Computed values

We ran HSE06 on tetragonal intermetallic CoPt8 (I4/mmm) and found that its total spin moment is 5.09 μB per formula unit.
When cubic intermetallic VRuAgZn (F-43m) is calculated with HSEsol (remark: another spin order may be lower), the net magnetic moment is 1.93 μB per formula unit.
When monoclinic tantalum vanadium oxide TaVO4 (P21/c) is calculated with GGA-PBE (remark: other calculations of this phase find no net moment), the magnetic moment per formula unit is 2.00 μB.
When tetragonal BaSr2Cu2Sc2O5Se2 (I4/mmm) is calculated with r²SCAN, the total spin moment is 0.00 μB/formula unit.